Computed values

Within r2SCAN+rVV10, Cs₃InU₃S₈ [R-3m] is found to have a volume of the conventional unit cell (hexagonal axes, 45 atoms) of 1388 Å³.